Calculated properties

PBE run on Ag2H [#164] finished: volume of the conventional unit cell (Z = 1) = 38.90 Å³
r2SCAN run on D03 Fe3Co [Fm-3m] finished: volume of the conventional unit cell (16 atoms) = 183.3 Å³
PBEsol run on GeSi7 [#8] finished: volume of the conventional unit cell = 325.4 Å³, number of formula units Z = 2
r2SCAN run on Ba2Mn3ZnGe4 [#129] finished: volume of the conventional unit cell = 437.4 Å³, number of atoms in the cell = 20